PET-OMat-S (machine-learned potential) predicts that MgCdO2 [R3m] (remark: without LO-TO splitting) has a highest zone-center phonon of 540 cm-1.
r2SCAN+U gives LiCo2O4 [P2/m] (remark: without LO-TO splitting) a highest zone-center phonon of 639 cm-1.